First-principles data

## Sn3Te4 in R-3m, +1.5% biaxial strain in the (0001) plane, other dimensions held
HSE06 results
average DOS within approximately ±0.2 eV of the Fermi level: 0.182 states/eV per atom

## MgCdSe2 in R3m, N on Se's site, site 3a at 0 0 0.37
r2SCAN+rVV10 with HSE06 band edges results
remark: further charges may be stable
number of unpaired electrons (q = 0): 1
number of unpaired electrons (q = -1): 0.00

## tungsten dioxide in R3m
rVV10 results
remark: without LO-TO splitting
top zone-centre optical mode: 694 1/cm

## Pt3Ge2 in Pnma
r2SCAN results
volume-normalized absorption cross section of a small nanosphere in water (400–700 nm): 15 μm²/μm³
volume-normalized absorption cross section of a small nanosphere in water (700–1350 nm): 4.9 μm²/μm³

## Ca2Pt3O8 in C2/m
r2SCAN results
vibrational free energy at 50 K: 70 meV/atom
vibrational free energy at 100 K: 68 meV/atom
vibrational free energy at 200 K: 60 meV/atom
vibrational free energy at 298 K: 44 meV/atom
vibrational free energy at 600 K: -38 meV/atom
vibrational free energy at 1000 K: -202 meV/atom

## La4Ag3Au2 in P-3m1
r2SCAN results
bulk elastic modulus: 60 GPa

## Mn11Fe(PO4)12 in Pm
HSE06 results
maximum magnitude of the atomic-sphere moment μ(Fe): 4.01 μ_B
maximum magnitude of the atomic-sphere moment μ(Mn): 3.29 μ_B

## lead metagermanate in R-3
Meep, on r2SCAN+rVV10 with the gap of HSE06 results
wire-grid PER at 193 nm: 30.1 dB
transmittance of the wire-grid polariser at a wavelength of 193 nm: 28 %